| Compound | Symmetry | Method | Remark | Result |
|---|---|---|---|---|
| CdIn2SiN4 | I-42m, No. 121 | r2SCAN | - | unit cell volume (16 atoms) 217.6 Å³ |
| SrAg2SiSTe3 | Cm, No. 8 | PBEsol | - | cell volume V 454.7 Å³; number of atoms in the cell 16; volume per atom 28.42 Å³ |
| YSc3Rh | Pmmn, No. 59 | r2SCAN | - | unit cell volume (10 atoms) 234.8 Å³; volume per atom 23.48 Å³ |
| KInTe2 | I4/mcm, No. 140 | HSE06 | - | cell volume (Z = 4) 565.8 Å³; volume per atom 35.36 Å³ |
| PrCrTeO6 | P-31c, No. 163 | PBE+U | - | unit-cell volume 245.0 Å³; number of atoms in the cell 18 |
| CuCoF6 | C2/c, No. 15 | r²SCAN+U | - | cell volume (Z = 4) 352.6 Å³; volume per atom 11.02 Å³ |
| MgSiCo2 | Fm-3m, No. 225 | MS1 | - | volume of the unit cell (Z = 4) 179.7 Å³ |
| HfWC | P3m1, No. 156 | r2SCAN | - | volume of the conventional unit cell 41.99 Å³; number of formula units Z 1 |
| TaVN2 | Pmm2 | LAK | - | volume of the unit cell (Z = 1) 40.02 Å³ |
| LaRu2SiP | I4mm, No. 107 | AM05 | - | unit-cell volume 167.9 Å³; number of formula units Z 2; volume per atom 16.79 Å³ |
| RbPH | P1, No. 1 | BEEF-vdW | - | volume of the conventional unit cell (Z = 2) 182.4 Å³ |
| Cd2Hg2SSeTe2 | Cmm2, No. 35 | PBEsol | - | conventional cell volume (16 atoms) 486.2 Å³ |
| (H3O)MgF3 | R3, No. 146 | PBEsol | - | unit cell volume (hexagonal axes, Z = 3) 192.7 Å³; volume per atom 8.030 Å³ |
| AuSbS2 | C2/m | PET-MAD-S 1.6 (machine-learned potential) | - | cell volume V 172.0 Å³; number of formula units Z 2 |
| Au2P3 | C2/m, No. 12 | LDA | - | unit cell volume 362.1 Å³; number of formula units Z 4 |
| VNiC | Cmcm, No. 63 | r2SCAN | - | volume of the unit cell (12 atoms) 108.8 Å³ |
| CuIn3Se5 | P2_1, No. 4 | r²SCAN+rVV10 | - | volume of the conventional unit cell (Z = 2) 480.6 Å³; volume per atom 26.70 Å³ |
| La2IrGe | P2_1/m, No. 11 | SevenNet-0 (machine-learned potential) | doubtful: it relaxed to a cell whose proportions differ from the given one's by over 8% | conventional cell volume 210.3 Å³; number of atoms in the cell 8 |
| Sc2AgAu | Fm-3m | r2SCAN | - | volume of the unit cell 312.8 Å³; number of atoms in the cell 16; volume per atom 19.55 Å³ |
| KSbS2 | P-3m1 | SCAN | - | unit cell volume 104.5 Å³; number of formula units Z 1 |
| InBAs2 | R3m, No. 160 | PW91 | - | unit cell volume (hexagonal axes, Z = 3) 261.4 Å³ |
| Ni2Pt2GeSi3 | Pm, No. 6 | PBE | - | conventional cell volume 114.3 Å³; number of formula units Z 1 |
| Ba4Mg3Cd | Im-3m, No. 229 | HSE06 | - | unit cell volume 661.5 Å³; number of formula units Z 2 |
| CsSmZnTe3 | Cmcm, No. 63 | r²SCAN+rVV10 | - | unit cell volume (24 atoms) 873.4 Å³ |